Computed values

r²SCAN+rVV10 run on CsZn₂TlSb₂ (space group P3̄m1) finished: formation energy from the elements = -0.27 eV per atom
PET-MAD-S 1.6 (machine-learned potential) run on Sc3S4 (space group I4/mmm), +0.8% biaxial strain in the (100) plane finished: volume = 20.1 A^3/atom
r²SCAN run on Cu2CdGeSe4 (space group Pc) finished: calculated E_g (direct) = 0.20 eV; vs measured: Cu2CdGeSe4 (α, stannite type, I-42m): band gap 1.29 eV
HSE06 run on Rb2Se3 (space group Cmc21) finished: calculated band gap = 1.57 eV
PBEsol run on KBiSe₂ (space group R3m) finished: frequency of the lowest Γ-point optical mode (negative values denote imaginary frequencies) = 67.10 cm⁻¹, average high-frequency dielectric constant = 9.306, isotropically averaged refractive index n(λ → ∞) = 3.051
HSE06 run on CaPt₂ (space group P6₃/mmc), Bᵢ[0] center, 36-atom cell, Pt-rich (remark: doubtful: it includes the strain energy of another functional's geometry) finished: E_f = 0.90 eV
r²SCAN run on NiSiP (space group F4̄3m) (remark: without LO-TO splitting) finished: highest phonon wavenumber at q = 0 (without LO–TO splitting) = 259 cm⁻¹
r²SCAN+rVV10 run on Ba2InO (space group Cmcm) finished: real relative permittivity (n² − k²) at 633 nm = 1.9, imaginary part of the relative permittivity at 633 nm = 16
Boltzmann equation in PET-MAD, on a structure that the potential relaxed and DFT didn't run on gallium antimonate (GaSbO₄) (space group Cmmm), temperature: 300 finished: fractional contribution of the wave-like channel to κ_ph at T = 300 K from the BTE using a machine-learning potential (MLP) = 0.76 %, 4-phonon scattering normalised by total scattering for heat-transporting modes at 300 K (phonon Boltzmann equation, MLFF) = 4.8 %, MLIP-BTE mean free path Λ_50 at 50% thermal conductivity accumulation at 300 K = 57.2 nm, κ_ph(300 K) along a from Boltzmann transport with a machine-learned force field = 33.65 W/(m K), phononic thermal conductivity κ_ph parallel to the crystallographic b axis at 300 K from the BTE with a machine learning potential (MLP) = 17.68 W/(m K), lattice thermal conductivity along [001] at 300 K obtained by solving the BTE with MLIP force constants = 40.17 W/(m K)
r²SCAN run on Mg₃ZnIn (space group C2/m) finished: bulk modulus B_0 = 48 GPa
HSE06 run on NbPd₄ (space group I4/m), -1.5% biaxial strain in the (001) plane finished: frequency of the lowest Γ-point optical mode (negative values denote imaginary frequencies) = 126.2 cm⁻¹
HSE06 run on La₅YO₉ (space group P31m) finished: calculated band gap = 5.35 eV
r²SCAN+rVV10 with HSE06 band edges run on monoclinic Ta₂O₅(110) with a cubic ScPt(110) overlayer (remark: this method failed a lab check: a barrier's change between two metals on one substrate) finished: Φ_Bn = 0.55 eV, Φ_Bp = 4.14 eV
r²SCAN run on RuW₂Se₄ (space group P1̄) finished: minimum Ru–Se interatomic distance = 2.48 Å, minimum W–Se interatomic distance = 2.52 Å
r²SCAN with spin–orbit coupling run on YIrZn₄ (space group F4̄3m) finished: magnitude of the valence-band spin splitting = 2 meV, SOC-induced conduction-band spin splitting = 53 meV, coefficient α of the linear-in-k spin splitting in the conduction band = 0.28 eV Å
r²SCAN run on Co8RuS8 (space group Fm-3m) finished: mean Bader basin volume V_Bader of Co = 10.6 Å³, mean Bader basin volume V_Bader of Ru = 14.2 Å³, mean Bader basin volume V_Bader of S = 17.3 Å³
r²SCAN run on V₂WRh₉ (space group R3̄m) finished: shear modulus = 153 GPa, E = 389 GPa, Poisson ratio (ν) = 0.28, density ρ = 12.3 g cm⁻³, inverse volume compressibility = 289 GPa, universal anisotropy factor A_U = 0.14
r²SCAN run on Ba6Ga5O (space group R-3c), (0001) surface, ending in half a plane of O over Ga finished: work function = 2.72 eV
vdW-DF-C09 run on Co3Ni (space group R-3m), (11-20) surface, 4.9 Å film (remark: doubtful: it includes the strain energy of another functional's geometry) finished: surface energy σ = 3.27 J m-2
PBEsol run on Cs₂MoF₅ (space group P4/mmm) (remark: not the ground state) finished: formation energy from the elements = -2.55 eV per atom
r²SCAN+rVV10 run on PdAu₂AgIn (space group P3m1) finished: formation energy from the elements = -0.14 eV per atom
r²SCAN run on Zr₂TaAl (space group Pmmm) finished: density of states at the Fermi level with spin-orbit coupling = 0.76 per eV per atom, cohesion energy calculated with SO coupling = 5.76 eV per atom
HSE06 with spin–orbit coupling run on barium zinc fluoride (BaZnF₄) (space group Cmc2₁), free holes finished: maximum PF/τ at 300 K = 34 ×10¹⁰ W/(m K² s), maximum PF/τ at 600 K = 42 ×10¹⁰ W/(m K² s), maximum PF/τ at 900 K = 44 ×10¹⁰ W/(m K² s)
HSE06 run on bixbyite indium(III) oxide, Mo_In-C_O complex (remark: a level of C_O–Mo_In may be missing) finished: metastable (2+/1+) level relative to the valence band maximum = 1.77 eV, metastable (2+/1+) level's depth below the conduction band minimum = 0.84 eV
r²SCAN run on Cu2PdGeS4 (space group I-42m) finished: n(Cu 3d) per atom summed over filled states = 9.6, barycentre of the filled part of the Cu 3d band referenced to the Fermi energy = -2.40 eV, n(Pd 4d) per atom summed over filled states = 9.1, barycentre of the filled part of the Pd 4d band referenced to the Fermi energy = -2.53 eV, n(Ge 4s) per atom summed over filled states = 1.3, barycentre of the filled part of the Ge 4s band referenced to the Fermi energy = -10.70 eV
r²SCAN+rVV10 with HSE06 band edges run on Ca₅MgTe₆ (space group C2/m), Hᵢ center, in the growth that favours it most finished: formation energy (E_F = E_g/2) = 2.00 eV
r²SCAN+rVV10 run on C₂₂H₄₀N₄ (space group P1̄) finished: conduction-band effective mass = 11.00 m_e
r²SCAN run on Au₂ZnGa₈ (space group C2/m) finished: imaginary part of the interband dielectric function at 3 eV = 16, imaginary part of the interband dielectric function at 5 eV = 3.5
r²SCAN+rVV10 run on CsBiMgTe₃ (space group P2₁/m) finished: minimum Mg–Te interatomic distance = 2.78 Å, minimum Bi–Te interatomic distance = 2.96 Å, minimum Cs–Te interatomic distance = 3.84 Å
r²SCAN+rVV10 with HSE06 band edges run on HgCd₃Cl₈ (space group R3̄m), Va_Cl center, site 18h at 0.16 0.84 0.58 finished: (1+/1−) level relative to the valence band maximum = 2.28 eV, (1+/1−) level's depth below the conduction band minimum = 1.50 eV
r²SCAN run on AgAu₃Zn₄ (space group R3̄m) finished: ρλ along the worst axis = 10.4 ×10⁻¹⁶ Ω m²
r²SCAN+U run on BaMgNiF₆ (space group P3̄1c) finished: shear modulus = 25.6 GPa, E = 68.4 GPa, Poisson ratio (ν) = 0.34, density ρ = 4.10 g cm⁻³, inverse volume compressibility = 68.9 GPa, universal anisotropy factor A_U = 1.3